Simulation summary

Calculations on LiPbAt3 [P3m1] with HSE06 with spin-orbit coupling yield a coefficient of the k-linear term in the conduction-band-edge spin splitting calculated with HSE06 of 0.11 eV Å, an overall uniaxial spin fraction at the conduction band minimum in HSE06 of 50 %, a difference between the minimum direct gap and the fundamental gap (HSE06+SOC) of 0.00 eV, an overall uniaxial spin fraction at the valence band maximum in HSE06 of 50 %, a valley splitting Δ$_v$ of the valence band edge at the HSE06 level of 0.000 meV and a relative weight of the Rashba component in the HSE06 conduction-band-edge spin texture of 100 %.